Ag$_{2}$SnTeSe$_{2}$ [No. 36] was studied in r²SCAN+rVV10, where its unit cell volume (24 atoms) equals 699.8 Å³.

bridgmanite (MgSiO3) [Pnma] was studied in DFT-r2SCAN, where its conventional cell volume (20 atoms) equals 162.4 Å³ and its volume per atom equals 8.120 Å³.

Within DFT-PBEsol, rock-salt InAs [Fm-3m] is found to have a unit cell volume (Z = 4) of 179.8 Å³ and a volume per atom of 22.48 Å³.

MoNi$_{5}$ [No. 189] was studied in OFR2, where its volume of the unit cell equals 66.57 Å³ and its number of formula units Z equals 1.

Within Stillinger-Weber (force field), Cd$_{4}$SeS$_{3}$ [No. 38] is found to have a conventional cell volume of 408.4 Å³, a number of atoms in the cell of 16 and a volume per atom of 25.52 Å³.

LiAlP2S6 [C2/c] was studied in r²SCAN+rVV10, where its volume of the conventional unit cell equals 818.8 Å³ and its number of formula units Z equals 4.

Within r²SCAN+rVV10, KCoO$_{2}$ [No. 129] (remark: not the ground state) is found to have a volume of the conventional unit cell of 112.9 Å³ and a number of formula units Z of 2.

Within DFT-PBEsol, Ir$_{2}$CoPt [No. 160] is found to have a cell volume (hexagonal axes) of 162.5 Å³ and a number of formula units Z of 3.

ScCd3C [Pm-3m] was studied in SCAN, where its unit cell volume (Z = 1) equals 98.20 Å³.

Ni$_{5}$LiP [No. 123] was studied in DFT-PBEsol, where its conventional cell volume equals 76.62 Å³ and its number of formula units Z equals 1.

Fe$_{3}$Pt$_{2}$Pd$_{3}$ [No. 115] was studied in SevenNet-l3i5 (machine-learned potential), where its conventional cell volume equals 112.7 Å³ and its number of formula units Z equals 1.

Within DFT-PBEsol, Ba2Pt2Ga2SnPbGe2 [C2] is found to have a volume of the unit cell (Z = 2) of 466.0 Å³ and a volume per atom of 23.30 Å³.